According to HSE06, interstitial Mg in Mg3N2 (Ia-3) (remark: further charges may be stable) has a (2+/1+) thermodynamic transition level above the valence band edge of 2.62 eV, a (2+/1+) thermodynamic transition level below the conduction band edge of 0.13 eV, a (1+/0) thermodynamic transition level above the valence band edge of 2.72 eV and a (1+/0) thermodynamic transition level below the conduction band edge of 0.03 eV.
According to r2SCAN, Bi<sub>2</sub>CmTiNbO<sub>9</sub> (P2<sub>1</sub>, #4) has an E above hull of 0.0 meV atom⁻¹, a cohesive energy per atom of 5.84 eV per atom, a density of 8.50 g/cm3, a total magnetic moment of 0.00 μB per formula unit and a DFT+SOC formation energy of -2.547 eV per atom.
According to r2SCAN, Ce<sub>2</sub>FeIr<sub>3</sub>Si<sub>4</sub> (P-4m2, #115) has a maximum ρλ over the transport axes of 51.3 ×10⁻¹⁶ Ω m².
At the r2SCAN+rVV10 level, I-4 ZnAl2Se4(100) on Fdd2 TiP2S6(100) shows a W<sub>sep</sub> of 0.34 J/m^2, a shortest interatomic distance across the interface of 2.30 Å and an interfacial dipole energy of 0.37 eV.
According to SCAN, C15 TaV<sub>2</sub> has a density of electronic states g(E) within roughly 0.4 eV on either side of the Fermi level of 1.299 states/eV per atom.
According to r2SCAN+rVV10, Br<sub>4</sub>ClInK<sub>4</sub> (I4/m, #87) has an effective mass of holes in the a–b plane of 9.5 m0 and a c-axis hole effective mass of 0.46 m0.
According to r2SCAN+rVV10, La6Ga2ON (Fm-3m) has a 5d orbital population per La atom (occupied states) of 1.9, a centre of gravity of the occupied La 5d states with respect to the Fermi energy of -1.75 eV, a 4f orbital population per La atom (occupied states) of 0.2, a centre of gravity of the occupied La 4f states with respect to the Fermi energy of -2.14 eV, a 4s orbital population per Ga atom (occupied states) of 1.2 and a centre of gravity of the occupied Ga 4s states with respect to the Fermi energy of -5.62 eV.
At the PBEsol level, titanium orthosilicate (Pmc2<sub>1</sub>, #26) shows a softest optical mode frequency at q = 0 (negative if unstable) of 76.92 cm-1, a direction-averaged optical dielectric constant of 3.589 and an isotropically averaged refractive index n(λ → ∞) of 1.895.
At the r2SCAN+U+rVV10 level, Br<sub>9</sub>Cs<sub>3</sub>InMn<sub>2</sub> (P-3m1, #164) shows a formation energy of -1.5 eV per atom.
According to r2SCAN, MnZn<sub>5</sub> (P4/mmm, #123) has an on-site magnetic moment m_Mn of 3.55 μ_B.
According to r2SCAN+U, Mo<sub>2</sub>NaNpO<sub>8</sub> (I-4, #82) has a Np-site μ<sub>spin</sub> magnitude (incl. SOC) of 3.31 μ_B and a spin contribution to the total magnetic moment with SOC of 3.87 μB per formula unit.
At the PBEsol level, GaN<sub>2</sub>Sc (C2/m, #12) shows a volume of 10 Å^3/atom.
According to OFR2, Y6Ge3Se2S (C2/m) (+1.5% biaxial strain in the (001) plane) has a calculated band gap of 0.0 eV.
According to r2SCAN, Al<sub>4</sub>CuMo (R-3m, #166) has a density of 4.417 g/cm3, a nearest-neighbor distance averaged over all atoms of 2.492 Å, a unit-cell edge length a of 3.885 Å, a length of lattice vector c of 23.08 Å and an average Mo-site bond length (8 nearest neighbors) of 2.681 Å.
According to r2SCAN, AuGd (Pm-3m, #221) has a Fermi-level DOS projected onto Gd 5d orbitals (per eV per Gd atom) of 0.65, a Fermi-level DOS projected onto Gd 4f orbitals (per eV per Gd atom) of 0.048 and a Fermi-level DOS projected onto Au 5d orbitals (per eV per Au atom) of 0.076.
At the r2SCAN+rVV10 level, IrTe<sub>4</sub>V (Cm, #8) shows a single-crystal elastic constant C46 of -14.0 GPa.
According to r2SCAN+rVV10, Ba<sub>2</sub>BiPSn (P2<sub>1</sub>/m, #11) has an EFG tensor eigenvalue V<sub>zz</sub> for P of 6.49 ×10²¹ V/m² and an EFG asymmetry parameter η at the P site of 0.01.
According to r2SCAN, Bi<sub>2</sub>O<sub>8</sub>WY (Cmmm, #65) has a modulus of elasticity in shear of 53.0 GPa, an E-modulus of 141 GPa, a Poisson coefficient of 0.34, a density of 7.79 g/cm3, a hydrostatic bulk modulus of 140 GPa and an A<sub>U</sub> of 3.0.
According to r2SCAN+rVV10, C<sub>12</sub>H<sub>28</sub>N<sub>6</sub>NiO<sub>6</sub> (P-1, #2) has an on-site magnetic moment m_Ni of 1.55 μ_B.
At the PBEsol level, AlCuRh (Fmmm, #69) shows a density of 6.884 g/cm3, a nearest-neighbor distance averaged over all atoms of 2.478 Å, a unit-cell edge length a of 5.610 Å, a unit-cell edge length b of 7.914 Å, a length of lattice vector c of 8.408 Å and an average Cu-site bond length (9 nearest neighbors) of 2.688 Å.
At the HSE06 + spin-orbit coupling level, conduction electrons in matlockite-type barium fluoride chloride (P4/nmm, #129) shows a (S²σ/τ)_max at T = 300 K of 3.3 ×10¹⁰ W/(m K² s), a (S²σ/τ)_max at T = 600 K of 9.3 ×10¹⁰ W/(m K² s) and a (S²σ/τ)_max at T = 900 K of 17 ×10¹⁰ W/(m K² s).
According to r2SCAN, Al<sub>8</sub>Y (I4/mmm, #139) has a reflectance at 450 nm of 80 %, a reflectance at 550 nm of 78 %, a reflectance at 633 nm of 78 % and a reflectance at 650 nm of 78 %.
At the r2SCAN+U level, Cu6CrO8 (Pm-3) shows a largest spin magnetic moment in an atom-centered sphere of 2.07 μ_B.
According to r2SCAN, Au<sub>2</sub>Sn<sub>4</sub>Y<sub>3</sub> (C2/m, #12) has an interband ε<sub>2</sub> averaged over 800–2500 nm of 30.